| compound | symmetry | case | experimental value | method | remark | result |
|---|---|---|---|---|---|---|
| Cu2MoO4 | Fddd | - | - | r2SCAN+SOC | - | Sa (undoped, 900 K) 70 uV/K; Seebeck tensor component Sbb at 900 K without doping 20 uV/K; thermopower S (undoped, c direction, 900 K) 895 uV/K |
| RbCaZrF7 | Cmcm | - | - | an optimally tuned hybrid with spin-orbit coupling | - | computed energy band gap 11.79 eV |
| Pb3SeTe2 | P-3m1 | - | - | GW (G0W0 from HSE06) | - | computed direct gap Eg,dir 1.226 eV |
| Ba3YAs3 | P2_1/c | - | - | r2SCAN+rVV10 | - | average atomic basin volume of barium from Bader analysis 31.6 Å³; average atomic basin volume of yttrium from Bader analysis 17.7 Å³; average atomic basin volume of arsenic from Bader analysis 48.6 Å³ |
| HfO2(011) (Pbca) on a monoclinic ZrS3(001) substrate | - | - | - | r2SCAN+rVV10 | - | ideal work of separation 0.455 J/m²; minimum interfacial distance 2.82 Å; potential step due to the interface dipole 0.676 eV |
| TiPd6Cu5 | Cmmm | - | - | r2SCAN | - | absorptive part of the interband relative permittivity at 0.5 eV 62; absorptive part of the interband relative permittivity at 0.75 eV 40; absorptive part of the interband relative permittivity at 1 eV 31; absorptive part of the interband relative permittivity at 1.25 eV 42; absorptive part of the interband relative permittivity at 1.5 eV 41; absorptive part of the interband relative permittivity at 2 eV 30 |
| ZnAl2B28 | P1 | - | - | HSE06 | - | computed electronic band gap Eg with SOC included 1.27 eV |
| HfAs2 | Pnma | - | - | r2SCAN+rVV10 | - | shear elastic modulus 83 GPa; Young's modulus (Y) 204 GPa |
| RhSi3As2 | P1 | - | - | r2SCAN shifted to the HSE06 gap | - | computed blueshift of the absorption onset from the bandgap 0.46 eV; energy at which direct absorption first reaches 10 per micrometre 1.66 eV; α_direct at λ = 589 nm 28 per μm; η_max of an ideal 0.5 μm thick solar cell (direct transitions only) 19.3 % |
| Ga2AlP3 | C222 | - | - | PBEsol | - | computed energy band gap 1.47 eV |
| CuAu-ordered GaAlAs2 | P-4m2 | -2.25% biaxial strain in the (100) plane | unstrained Al0.5Ga0.5As (alloy, F-43m): thermal conductivity = 11 W/(m K) (alloy) | PET-OMat-S (machine-learned potential) | - | average κL at 300 K 35.58 W/m-K; basal-plane (⊥ c) lattice thermal conductivity at T = 300 K 36.78 W/m-K; lattice thermal conductivity κL along c at 300 K 33.17 W/m-K; average κL at 300 K (isotopically pure) 36.05 W/m-K |
| Ca2Zn3Ga2 | C2/m | - | - | r2SCAN | - | unscreened Drude ħω_p 5.22 eV; minimum Drude plasma frequency over polarization directions 3.84 eV; lowest bulk plasmon energy 12.50 eV; LSPR quality factor −ε′/ε″ (λ = 633 nm) 0.56; fraction of incident sunlight absorbed by an opaque specimen 33 %; luminous transmittance T_lum for a 10 nm thin film 25 % |
| ZnS1−xSex (x = 0.4375)/ZnS1−xSex (x = 0.6875) heterojunction, pseudomorphic on ZnS0.5625Se0.4375(001) | - | - | - | HSE06+SOC | - | conduction band offset ΔEc (positive if lower in ZnS0.5625Se0.4375) -0.0510 eV; valence band offset ΔEv (positive if lower in ZnS0.3125Se0.6875) -0.206 eV; computed energy gap of ZnS0.5625Se0.4375 2.82 eV; computed energy gap of ZnS0.3125Se0.6875 2.56 eV |
| In2Ta3Te6 | R32 | - | - | r2SCAN+rVV10 | - | ε1 at 633 nm 13; imaginary permittivity ε″ at 633 nm 11 |
| Sr2Ga3Ge | Fmmm | - | - | r2SCAN | - | compression modulus 51 GPa |
| Ag8MnSe6 | Pmn2_1 | - | - | r2SCAN | - | μ0M 0.10 T; Fermi-level spin polarization 99 % |
| K2LiBO3 | C2 | - | - | r2SCAN | signs depend on the cell's orientation | d14 coefficient -12.6 pC/N; d16 coefficient -1.1 pC/N; d21 coefficient 1.2 pC/N; d22 coefficient -1.2 pC/N; d23 coefficient 1.1 pC/N; d25 coefficient 6.2 pC/N |
| HP2-SiS2 | - | rhodium-on-silicon substitution (RhSi) (site 3 of 3), 1 in 12 | - | r2SCAN+D3(BJ) | - | total magnetic moment per cell 1 μ_B; largest atomic spin magnetic moment 0.454 μ_B |
| InCrO4 | Cmcm | - | - | r2SCAN+U | - | F_vib including zero-point energy at 50 K 71 meV per atom; F_vib including zero-point energy at 100 K 69 meV per atom; F_vib including zero-point energy at 200 K 60 meV per atom; F_vib including zero-point energy at 298 K 43 meV per atom; F_vib including zero-point energy at 600 K -44 meV per atom; F_vib including zero-point energy at 1000 K -213 meV per atom |
| amorphous IZO (Zn:In = 74:26) | - | - | - | r2SCAN+rVV10 | a learned potential made the glass; this method failed its lab check; its conductivities tend to be low | Allen-Feldman thermal conductivity at 100 K 0.474 W/m-K; Allen-Feldman thermal conductivity at 150 K 0.603 W/m-K; Allen-Feldman thermal conductivity at 200 K 0.688 W/m-K; Allen-Feldman thermal conductivity at 250 K 0.745 W/m-K; Allen-Feldman thermal conductivity at 400 K 0.830 W/m-K; Allen-Feldman thermal conductivity at 500 K 0.854 W/m-K |
| AlSiCN | P3m1 | - | - | r2SCAN+rVV10 | - | ΔEf -0.96 eV/atom |
| VS | P63/mmc | at 300 K | - | r2SCAN | - | lattice heat conductivity 23 W/m-K; phonon thermal conductivity of the isotopically pure crystal 23 W/m-K; lattice thermal conductivity κL for 100 nm grains 12 W/m-K; lattice thermal diffusivity (D_lat) 9.7 mm²/s; isochoric heat capacity per unit volume 2.35 MJ/(m³ K); mode-heat-capacity-weighted average anharmonic linewidth as a percentage of frequency 0.88 |
| Ni5Ge | Cmmm | - | - | PET-OMat-S (machine-learned potential) | - | shear modulus (VRH average) 70.40 GPa; modulus of elasticity (Hill average) 188.0 GPa; Poisson's ratio (Voigt–Reuss–Hill average) 0.336; longitudinal sound speed in the polycrystalline material 5.594 km s⁻¹; transverse acoustic velocity vT in polycrystalline form 2.783 km s⁻¹; Debye temperature derived from elastic moduli 416.2 K |
| MgAlInHfO6 | R3 | - | - | r2SCAN+rVV10 | doubtful | hole conductivity effective mass (directional harmonic mean) 3.045 m_e |
| PdAgSn4 | P4/mmm | - | - | mBEEF | - | ΔEf -0.23 eV/atom |
| FeNbTe3 | P2_1/m | - | - | r2SCAN | - | volume per atom 28.3 A^3/atom |
| Hf3SnB | Cmcm | - | - | r2SCAN | - | absorptive part of the interband relative permittivity at 3 eV 13; absorptive part of the interband relative permittivity at 5 eV 10 |
| LaZnPO | R-3m | - | - | MACE-MPA-0 (machine-learned potential) | - | shear modulus (VRH average) 48.49 GPa; modulus of elasticity (Hill average) 125.8 GPa; c11 162.0 GPa; c12 72.52 GPa; c13 65.62 GPa; c33 203.8 GPa |
| Pb6HgSTe6 | R3m | - | - | WC | - | computed direct gap Eg,dir 0.680 eV |
| Y6In2GaP3 | C2/m | +0.5% biaxial strain in the (010) plane | - | HSE06 | - | DOS near EF (about ±0.4 eV) 0.377 states/eV per atom; E_strain 0.556 meV per atom; average in-plane normal stress (+ tensile, − compressive) 0.650 GPa |
| HfZrO4 | Pc | aluminum–tantalum complex (AlZr–TaHf), an ordered alloy | - | HSE06 | some electrons of Al_Zr–Ta_Hf(-3) may be the host's own | (-2/-3) level relative to the valence band maximum 5.22 eV; (-2/-3) level's depth below the conduction band minimum 0.36 eV |
| Sr3CuAg2As3 | R32 | - | - | r2SCAN | - | ΔEf -0.90 eV/atom |